Simulation summary

Task: estimate the r²SCAN+rVV10 result for Nb2Se3S (P-3m1).
Answer: energy above hull 50 meV/atom, cohesive energy 5.14 eV/atom, states at Fermi level 0.55 per eV per atom, unenhanced Sommerfeld coefficient 7.74 mJ/(mol K²) and density 5.87 g/cm³

Q: What does r²SCAN give for beta-CaB2H8 (P42/m)?
A: The isochoric heat capacity (50 K) is 19 J/(mol K), the isochoric heat capacity (100 K) is 51 J/(mol K), the isochoric heat capacity (200 K) is 90 J/(mol K), the isochoric heat capacity (298 K) is 114 J/(mol K), the isochoric heat capacity (600 K) is 169 J/(mol K) and the isochoric heat capacity (1000 K) is 214 J/(mol K).

Q: What does r²SCAN give for Ta3GaN (Cmcm)?
A: The energy above hull is 48 meV/atom, the cohesive energy is 7.02 eV/atom, the states at Fermi level is 0.38 per eV per atom, the unenhanced Sommerfeld coefficient is 4.45 mJ/(mol K²), the density is 14.59 g/cm³ and the formation energy with spin-orbit coupling is -0.724 eV/atom.

Q: What does r²SCAN, quasi-harmonic to first order, at constant pressure, with the electrons' part, if any give for Cu6SnSb (P-6m2)?
A: The heat capacity at constant pressure at 300 K by r2SCAN is 204.0 J/(mol K).

Task: estimate the r²SCAN result for Zn5La6Ca (Cmmm).
Answer: energy above hull 45 meV/atom, cohesive energy 2.99 eV/atom, states at Fermi level 0.85 per eV per atom, unenhanced Sommerfeld coefficient 23.9 mJ/(mol K²) and density 5.98 g/cm³

Task: estimate the r²SCAN result for RhFeHf2 (Fm-3m).
Answer: energy above hull 44 meV/atom, cohesive energy 6.24 eV/atom, states at Fermi level 0.46 per eV per atom, unenhanced Sommerfeld coefficient 4.32 mJ/(mol K²), density 12.92 g/cm³ and formation energy with spin-orbit coupling -0.538 eV/atom

Q: What does r²SCAN give for Pt7PdSi2 (I4/mmm)?
A: The energy above hull is 0.0 meV/atom, the cohesive energy is 5.81 eV/atom, the states at Fermi level is 0.48 per eV per atom, the unenhanced Sommerfeld coefficient is 11.4 mJ/(mol K²), the density is 16.52 g/cm³ and the formation energy with spin-orbit coupling is -0.466 eV/atom.

Q: What does r²SCAN give for Y2PtSn2 (C2/m)?
A: The energy above hull is 33 meV/atom, the cohesive energy is 5.11 eV/atom, the states at Fermi level is 0.55 per eV per atom, the unenhanced Sommerfeld coefficient is 6.45 mJ/(mol K²), the density is 8.35 g/cm³ and the formation energy with spin-orbit coupling is -1.011 eV/atom.

Q: What does r²SCAN give for ZrHf2Sc2 (Cmcm)?
A: The energy above hull is 85 meV/atom, the cohesive energy is 5.22 eV/atom, the states at Fermi level is 1.36 per eV per atom, the unenhanced Sommerfeld coefficient is 16.05 mJ/(mol K²), the density is 7.59 g/cm³ and the formation energy with spin-orbit coupling is 0.071 eV/atom.

Q: What does r²SCAN give for AlIrSr (Pbcm)?
A: The energy above hull is 83 meV/atom, the cohesive energy is 4.78 eV/atom, the states at Fermi level is 0.38 per eV per atom, the unenhanced Sommerfeld coefficient is 2.70 mJ/(mol K²), the density is 7.65 g/cm³ and the formation energy with spin-orbit coupling is -0.587 eV/atom.

Task: estimate the r²SCAN result for Ru3U2Si5 (C2/c).
Answer: energy above hull 0.0 meV/atom, cohesive energy 6.03 eV/atom, states at Fermi level 0.55 per eV per atom, unenhanced Sommerfeld coefficient 13.0 mJ/(mol K²), density 9.30 g/cm³ and formation energy with spin-orbit coupling -0.720 eV/atom

Q: What does r²SCAN give for CoMgSc2 (P4/mmm)?
A: The energy above hull is 0.0 meV/atom, the cohesive energy is 3.85 eV/atom, the states at Fermi level is 0.30 per eV per atom, the unenhanced Sommerfeld coefficient is 2.84 mJ/(mol K²) and the density is 3.64 g/cm³.